At the HSE06 hybrid DFT level, rhombohedral K₃AsO₃S (R3c) shows a theoretical electronic band gap of 4.76 eV. At the r2SCAN meta-GGA level, monoclinic VFe₆Al₅ (C2/m) shows an elastic stiffness constant C44 of 133 GPa, an elastic stiffness constant C55 of 94.5 GPa, an elastic stiffness constant C66 of 117 GPa, an elastic stiffness constant C15 of 17.0 GPa, an elastic stiffness constant C25 of -1.6 GPa and an elastic stiffness constant C35 of -29.5 GPa. According to r²SCAN+rVV10, C12H10CoN2O6 (C2/c) has an elastic shear modulus of 13.9 GPa, an E-modulus of 35.7 GPa, a Poisson ratio of 0.29, a mass per unit volume of 2.04 g/cc, an incompressibility K of 22.1 GPa and a universal anisotropy index A^U of 3.6. According to r2SCAN meta-GGA, orthorhombic Rh₂B (Fdd2) has a formation energy from the elements of -0.30 eV per atom. At the r2SCAN meta-GGA level, orthorhombic BaIn₄Ga (Cmcm) shows a worst-axis ρ_0λ of 20.9 ×10⁻¹⁶ Ω m². According to r²SCAN+rVV10, trigonal FrNi₂Te₃ (P3̄m1) has a Ni 3d orbital occupancy per atom of 8.9, an occupied Ni 3d band centre relative to the VBM of -1.70 eV, a Te 5s orbital occupancy per atom of 1.8, an occupied Te 5s band centre relative to the VBM of -11.47 eV, a Te 5p orbital occupancy per atom of 4.5 and an occupied Te 5p band centre relative to the VBM of -3.10 eV. According to HSE06 hybrid DFT, the complex formed by Si substituting for Hf and interstitial O in ordered Hf₀.₅Zr₀.₅O₂ (Pc) (alloy with ordered site occupancy) (remark: the host may rearrange around O_i(+2)) has an E_bind (Fermi level at the host's own trapped hole's level, > 0 is attractive) of 0.85 eV. According to PET-MAD-S 1.6 (machine-learned potential), hexagonal Zr₄C₂AsSe (P6̄m2) has a volume per atom of 16.4 Å³/atom.